Calculated properties

r²SCAN+rVV10 gives Pd(NH$_{3}$)$_{4}$Cl$_{2}$·4NH$_{3}$ (P2$_{1}$/c) a mean Pd Bader volume of 23.3 Å^3, a mean N Bader volume of 17.4 Å^3, a mean H Bader volume of 3.6 Å^3 and a mean Cl Bader volume of 32.8 Å^3.
r2SCAN meta-GGA predicts that CoHf6N4 (Cmcm) has a principal EFG component V$_{zz}$ at the Co site of 8.12 ×10²¹ V/m², a Co-site field-gradient asymmetry parameter of 0.20, a magnitude of the Co quadrupole coupling constant of 82.5 MHz and a highest-frequency Co NQR line of 17.6 MHz.
r2SCAN meta-GGA gives the (015) surface of Ba2Cu3Ag (Imm2) a surface formation energy of 0.65 J/m^2.
r²SCAN+rVV10 gives orthorhombic SrV$_{2}$O$_{6}$(001)/HfO$_{2}$(110) (Pca2$_{1}$) an ideal work of separation of 1.56 J/m^2, a minimum distance across the interface d$_{min}$ of 1.93 angstrom and an interface dipole Δ of 0.33 eV.
r2SCAN meta-GGA gives chalcopyrite BeSnP$_{2}$ a Be–P nearest-neighbor distance of 2.20 angstrom and a Sn–P nearest-neighbor distance of 2.52 angstrom.
r2SCAN meta-GGA gives CdTcO$_{4}$Cl (C2/m) a distance to the convex hull of 10 meV atom⁻¹, a cohesive energy (E$_{coh}$) of 4.31 eV per atom and a mass per unit volume of 3.63 g/cm3.
r2SCAN meta-GGA gives NiPt$_{12}$Ga$_{3}$ (P4/mmm) a Ni 3d orbital occupancy per atom of 8.6, a mean energy of the filled nickel 3d states measured from the Fermi level of -2.27 eV, a Pt 5d orbital occupancy per atom of 8.9, a mean energy of the filled platinum 5d states measured from the Fermi level of -3.53 eV, a Ga 4s orbital occupancy per atom of 1.2 and a mean energy of the filled gallium 4s states measured from the Fermi level of -7.02 eV.
BEEF-vdW gives TaPdTe$_{3}$S (Cm) (cell parameters taken from PtPdTe$_{3}$S) a mean density of states in a window of roughly ±0.2 eV centred on E$_{F}$ of 0.680 states/eV per atom.
r2SCAN meta-GGA gives Nb$_{4}$FeSi (P4/mcc) a first-neighbor distance r(Fe–Fe) of 2.49 angstrom, a first-neighbor distance r(Si–Si) of 2.49 angstrom and a Nb–Fe nearest-neighbor distance of 2.62 angstrom.
r2SCAN meta-GGA gives La3CuGa3 (C2/m) a Ga 4s orbital occupancy per atom of 1.1, a mean energy of the filled gallium 4s states measured from the Fermi level of -6.01 eV, a Ga 4p orbital occupancy per atom of 2.2 and a mean energy of the filled gallium 4p states measured from the Fermi level of -1.58 eV.
r²SCAN+rVV10 predicts that Cu(AsF6)2 (P-1) (at 300 K) has a frequency below which phonons contribute 50% of κ$_{L}$ of 49 cm^-1 and a frequency below which phonons contribute 90% of κ$_{L}$ of 253 cm^-1.
r²SCAN+rVV10 gives La$_{2}$Te$_{2}$S (Ibam) a calculated minimum vertical gap between the valence and conduction bands of 0.85 eV and a calculated band gap including spin-orbit coupling of 0.39 eV.
r2SCAN meta-GGA predicts that Fe$_{8}$Co$_{2}$Cu (C2/m) has an E$_{f}$ of -0.03 eV per atom.
r2SCAN meta-GGA gives Ba$_{6}$HfZr$_{3}$O$_{14}$ (Amm2) a calculated electronic band gap of 3.77 eV.
r²SCAN+rVV10 predicts that La$_{3}$SbN (P4/mbm) has a dip position in the reflection spectrum of 540 nm and a R at the reflectance dip of 15 %.
rVV10 predicts that SnSSe (P$\bar{3}$m1) has a softest optical mode frequency at q = 0 (negative if unstable) of 27.26 cm^-1.
HSE06+D3 predicts that Xe (Fm$\bar{3}$m) (under 8 GPa pressure) has a lattice constant a of 5.296 angstrom, a mass per unit volume of 5.871 g/cm3, a mean nearest-neighbour (NN) spacing of 3.745 angstrom, a shortest Xe nearest-neighbour distance of 3.745 angstrom, a maximum distance from Xe to its first-shell neighbors of 3.745 angstrom and a relative volume variation of -48.69 %. Experimentally, Xe (fcc, Fm-3m) at ambient pressure has a = 6.24 Å and a density of 3.78 g/cm³ (4 K).
r2SCAN meta-GGA gives Ga$_{4}$AlP$_{3}$NSb (Cm) an average bond length from P to its 4 closest atoms of 2.365 angstrom and an average bond length from N to its 4 closest atoms of 2.051 angstrom.
r²SCAN+rVV10 gives Ag2SiTe3 (Cmc21) a silver phonon band centre of 79 cm^-1, a silicon phonon band centre of 304 cm^-1 and a tellurium phonon band centre of 108 cm^-1.
r2SCAN meta-GGA gives La6Mg5Sn (Cmmm) an unscreened Drude plasma energy of 2.22 eV, a lowest principal unscreened plasma frequency of 1.97 eV, a lowest plasmon excitation energy of 10.87 eV, a LSPR quality factor −ε′/ε″ (λ = 633 nm) of 0.29, an absorptance averaged over the solar spectrum in the opaque limit of 41 % and a daylight transmittance of a 10 nm film of 26 %.
r2SCAN meta-GGA predicts that Zr$_{3}$NiGe$_{3}$ (C2/m) has a Zr 4d orbital occupancy per atom of 3.2, a mean energy of the filled zirconium 4d states measured from the Fermi level of -2.30 eV, a Ni 3d orbital occupancy per atom of 8.9, a mean energy of the filled nickel 3d states measured from the Fermi level of -2.37 eV, a Ge 4s orbital occupancy per atom of 1.3 and a mean energy of the filled germanium 4s states measured from the Fermi level of -9.46 eV.
r2SCAN meta-GGA predicts that Y$_{12}$Co$_{6}$Te (Im$\bar{3}$) (remark: metallic, and in good metals electrons carry most of the heat) has a ratio of bulk modulus to shear modulus of 1.95, a longitudinal wave speed c$_{L}$ of 3.98 km s⁻¹, a transverse sound velocity of 2.20 km s⁻¹, an average acoustic velocity of 2.45 km s⁻¹, a Debye characteristic temperature of 251 K and a minimal lattice thermal conductivity (k$_{min}$) of 0.55 W m-1 K-1.
r²SCAN shifted to the HSE06 gap predicts that AcPuO$_{5}$ (Immm) has a refractive index n along [100] at λ = 589 nm of 2.34, a b-axis refractive index at 589 nm of 2.24 and a refractive index at 589 nm for light polarized along c of 2.20.
HSE06 hybrid DFT gives Nb$_{5}$Mo (Cmmm) ([010] axis strained uniaxially by -1.2%) (remark: doubtful: differences from other cells or methods may come from unequal k-meshes, smearings or other settings; without LO-TO splitting) a maximum zone-center phonon frequency (no LO-TO splitting) of 246 cm^-1.
r²SCAN+rVV10 shifted to the HSE06 gap gives Pb4O2(SO4)(OH)2 (P-1) a threshold energy for direct absorption of 1 per micrometer of 4.31 eV, a calculated optical absorption onset relative to E$_{g}$ of 0.61 eV, a threshold energy for direct absorption of 10 per micrometer of 4.69 eV, an optical absorption coefficient for vertical transitions at a wavelength of 589 nm of 0.00 per μm and a η$_{max}$ of an ideal 0.5 μm thick solar cell (direct transitions only) of 0.0 %.
HLE17 predicts that CsRbGeBr$_{2}$Cl$_{2}$ (I4mm) has a hole effective mass (harmonic mean over directions) of 0.273 m0.
r2SCAN meta-GGA predicts that HfZr$_{5}$N$_{3}$ (Cmmm) has a Hf–N nearest-neighbor distance of 2.24 angstrom and a Zr–N nearest-neighbor distance of 2.26 angstrom.
HSE06 with spin–orbit coupling gives the junction between AlAs$_{0.375}$P$_{0.625}$ and GaAs$_{0.5625}$P$_{0.4375}$, pseudomorphic on GaAs(001) a CBM of the second layer relative to the first layer of 0.425 eV, a VBM of the first layer relative to the second layer of -0.649 eV, a calculated bandgap of the first layer of 1.895 eV and a calculated bandgap of the second layer of 1.672 eV.
r²SCAN+U predicts that MnCr$_{3}$(PO$_{4}$)$_{4}$ (Pm) has a m$_{h}$* along c of 2.1 m0, a m*$_{h}$,b of 4.6 m0 and an a-axis hole effective mass of 4.8 m0.
G0W0@r²SCAN gives Nb$_{2}$MoO$_{8}$ (Cmm2) (start: r²SCAN) a G0W0-corrected r2SCAN minimum direct band gap of 3.12 eV and a minimum direct gap minus fundamental gap from G0W0 on top of r2SCAN of 0.09 eV.
r2SCAN meta-GGA gives NiIr$_{2}$Pt (P4mm) a compression modulus of 284 GPa.
r²SCAN+rVV10 predicts that AgFe$_{2}$GaTe$_{4}$ (I$\bar{4}$2m) has an E$_{f}$ of -0.12 eV per atom.